Calculated properties

Formula, Space group, Functional, Remark, Result
MnPtNi2, Cmmm, LDA, not the ground state, net moment per formula unit 4.95 μB
TiNi₆Ge, No. 123, r²SCAN, -, magnetic moment 0.00 μB per formula unit
CaMoB₄, No. 191, r²SCAN, -, magnetic moment 0.00 μB/formula unit
Bi2CdPdO6, R3, vdW-DF3-opt2, -, magnetic moment 0.00 μB per formula unit
CoCuAl, Imma, GGA-PBE, another spin order may be lower, total spin moment 0.90 μB/formula unit
ZnCoIrO₆, No. 163, r2SCAN+U, -, total spin moment per formula unit 0.00 μB
MgNiO₂, No. 74, r2SCAN+U, -, total spin moment 0.00 μB per formula unit
Mn2FeAl3, P4/mmm, LDA, -, magnetic moment 4.06 μB per formula unit
Li₂RhSb, No. 216, r²SCAN, -, total spin moment 0.00 μB per formula unit
CuMg₁₁Ni₁₂O₂₄, No. 8, r2SCAN+U, -, magnetic moment 0.00 μB per formula unit
MnScO₃, No. 14, GGA-PBE, -, net magnetic moment per formula unit 0.00 μB
Lu₂IrCo, No. 123, WC, -, magnetic moment 0.38 μB per formula unit
Bi₂HfO₄S, No. 123, r²SCAN, -, total magnetic moment per formula unit 0.00 μB
Cr₂SbO₆, No. 136, r2SCAN+U, -, total spin moment 5.00 μB per formula unit
Nb₄Mn₃Be₅, No. 187, r²SCAN, the magnetic order is undecided, net moment 0.00 μB/formula unit
Hf₂V₂SSe₇, No. 156, HSE06+D3(BJ), another spin order may be lower, magnetic moment 2.02 μB per formula unit